Computed values

With MACE-MPA-0 (machine-learned potential), we obtain for PrMo2Si2C (P4/mmm, #123) (biaxially strained by -2.25% in the (001) plane) an energy relative to the unstrained cell of 23.85 meV/atom and a mean in-plane stress, positive in tension of -11.11 GPa. Calculations on scheelite-type barium tungstate (I41/a, #88) (+2.25% [001]/[110] shear strain) with DFT (PBEsol) yield an energy relative to the unstrained cell of 0.701 meV/atom and a shear stress of 0.601 GPa. Calculations on Ba2AlNbO6 (Fm-3m) (-1% biaxial strain in the (111) plane) with r2SCAN meta-GGA yield an energy relative to the unstrained cell of 3.547 meV/atom and a mean in-plane stress, positive in tension of -4.183 GPa. Calculations on CaRuO4 (I41/amd, #141) (-3% biaxial strain parallel to (001), zero out-of-plane strain) with r2SCAN meta-GGA (remark: doubtful) yield an energy relative to the unstrained cell of 17.51 meV/atom. With CHGNet 0.3.0 (machine-learned potential), we obtain for B1 cadmium telluride (-0.8% uniaxial strain parallel to [001]) an energy relative to the unstrained cell of 0.139 meV/atom and a uniaxial stress, positive in tension of -0.121 GPa. With r2SCAN+D4, we obtain for Cu2Bi2O2SSe (P4mm, #99) (-1.2% uniaxial strain parallel to [001]) an energy relative to the unstrained cell of 0.652 meV/atom and a uniaxial stress, positive in tension of -0.890 GPa. Calculations on ordered Mg0.5Zn0.5PbAs2 (I-4, #82) (-1.2% uniaxial strain parallel to [100]) with r2SCAN meta-GGA yield an energy relative to the unstrained cell of 0.469 meV/atom and a uniaxial stress, positive in tension of -0.453 GPa. With r2SCAN meta-GGA, we obtain for ordered Ba0.5Sr0.5Ag2GeSi (Amm2, #38) (biaxially strained by +4.5% in the (001) plane) (remark: doubtful) an energy relative to the unstrained cell of 26.92 meV/atom. Calculations on ordered GeS0.25Se0.25Te0.5 (R3m, #160) (biaxially strained by -1.5% in the (0001) plane) with DFT (PBEsol) yield an energy relative to the unstrained cell of 3.661 meV/atom and a mean in-plane stress, positive in tension of -1.702 GPa. Calculations on Hf3ZrO8 (I-42m) (-1% biaxial strain in the (001) plane) with DFT (PBEsol) yield an energy relative to the unstrained cell of 4.102 meV/atom and a mean in-plane stress, positive in tension of -6.054 GPa. Calculations on pyrite-type PbO2 (Pa-3) (+4.5% shear strain between [110] and [001]) with r2SCAN meta-GGA yield an energy relative to the unstrained cell of 6.057 meV/atom and a shear stress of 3.343 GPa. Calculations on SrNi2P2 (I4/mmm, #139) (+2.4% biaxial strain parallel to (110), zero out-of-plane strain) with SevenNet-l3i5 (machine-learned potential) yield an energy relative to the unstrained cell of 7.346 meV/atom and a mean in-plane stress, positive in tension of 2.745 GPa. With DFT (PBEsol), we obtain for Zr2NiS4 (Cm) (-4.5% uniaxial strain along [010]) an energy relative to the unstrained cell of 19.09 meV/atom and a uniaxial stress, positive in tension of -7.314 GPa. Calculations on Zr2Sn3Se10 (C2/m, #12) (+1.6% uniaxial strain parallel to [010]) with rev-vdW-DF2 yield an energy relative to the unstrained cell of 1.877 meV/atom and a uniaxial stress, positive in tension of 1.429 GPa. Calculations on beryllium oxide (F-43m, #216) (biaxially strained by +2% in the (110) plane) with MS2 yield an energy relative to the unstrained cell of 8.453 meV/atom and a mean in-plane stress, positive in tension of 10.22 GPa. Calculations on hafnium tetrachloride (P2/c, #13) (biaxially strained by +1% in the (001) plane) with rev-vdW-DF2 yield an energy relative to the unstrained cell of 0.120 meV/atom and a mean in-plane stress, positive in tension of 0.204 GPa.